iron tantalum selenide FeTa4Se4 (Pbam, no. 55) by r2SCAN+rVV10 → magnetic moment 0.75 μB/formula unit
Al15AsO24 (R3, no. 146) by DFT-r2SCAN → total magnetic moment per formula unit 0.00 μB
sodium silver fluoride NaAgF4 (I4/mcm, no. 140) by DFT-r2SCAN → magnetic moment 0.00 μB per formula unit
Co-Pt-Cu compound Co2PtCu8 (C2/m, no. 12) by DFT (LDA) (remark: another spin order may be lower) → net magnetic moment 3.05 μB/formula unit
MgHg(CO3)2 (R-3, no. 148) by DFT-r2SCAN → total magnetic moment 0.00 μB/formula unit
MnAl2O4 spinel (Fd-3m) by mBJ → magnetic moment per formula unit 0.00 μB
Co-Rh-Ni compound Co2RhNi (Cmmm, no. 65) by DFT-PBEsol (remark: another spin order may be lower) → magnetic moment 4.44 μB/formula unit
rubidium manganese selenide Rb2MnSe2 (Ibam, no. 72) by r2SCAN+rVV10 → total magnetic moment 0.00 μB per formula unit
magnesium rhodium iridium boride Mg2RhIr5B2 (P4/mbm, no. 127) by DFT-r2SCAN → net magnetic moment 0.00 μB/formula unit
Ti-Nb-Co-Ga compound TiNb2Co6Ga3 (Immm, no. 71) by DFT-r2SCAN (remark: another spin order may be lower) → net moment per formula unit 5.00 μB
Mn-Mo-Cr-Ru compound Mn2Mo2Cr3Ru (Pmmm, no. 47) by DFT-PBEsol (remark: doubtful; another spin order may be lower) → magnetic moment 3.13 μB/formula unit
Nb5Fe (Cmmm) by DFT-PBEsol → total magnetic moment 0.26 μB per formula unit